Task: estimate the r²SCAN result for HfCo12B6 (space group #166).
Answer: (ρλ)_max (worst transport axis) 16.2 ×10⁻¹⁶ Ω m² and spin polarisation of the current 45 %

Task: estimate the r2SCAN+U result for MnGaPaO5 (space group C2/c).
Answer: energy above the ground-state hull 275 meV/atom, density ρ 7.65 g/cm³ and formation energy with SOC -2.691 eV atom⁻¹

Task: estimate the r2SCAN shifted to the HSE06 gap result for RaAm(PO4)2 (space group #15).
Answer: zero-frequency electronic refractive index 1.96, high-frequency dielectric constant 3.85, n(589 nm) 2.31, optical anisotropy Δn in the long-wavelength limit 0.154, double refraction for 589 nm light 0.562 and direct-transition absorption onset at α = 1 × 10⁴ cm⁻¹ 2.07 eV

Task: estimate the r2SCAN+SOC result for electron carriers in Ag2GeS3 (space group #9) (remark: The undoped crystal's own electrons and holes change the coefficient by 10 μV/K or more up to 10¹⁸ per cm³ at 900 K, and the second set's often at heavier doping and lower temperature too. Those values hang on the gap, and on giving electrons and holes the same relaxation time. r2SCAN usually makes a gap too narrow. HSE06 gives these bands a gap of 1.54 eV).
Answer: thermopower S with 1e+18 carriers/cm³ at 900 K -401 uV/K, thermopower S with 1e+19 carriers/cm³ at 900 K -236 uV/K and thermopower S with 1e+20 carriers/cm³ at 900 K -96 uV/K

Task: estimate the r²SCAN result for SrCuAuGe2 (space group I-4m2).
Answer: g(E_F) 0.29 per eV per atom

Task: estimate the r²SCAN result for Ag3Ga2AlSe6 (space group #82).
Answer: (s11 + s12) at T = 0 K 19.4 1/TPa, elastic compliance constant s13 at T = 0 K -14.4 1/TPa and elastic compliance constant s33 at T = 0 K 36.6 1/TPa

Q: What does r²SCAN give for Y3Ni4Zn2 (space group #12)?
A: The elastic stiffness constant C46 is 11.5 GPa.

Task: estimate the r2SCAN+rVV10 result for Rb4La3CeSe8 (space group R-3m).
Answer: energy offset ΔE to the next same-spin valence band 1.52 eV and ΔE to VB top of opposite spin 1.50 eV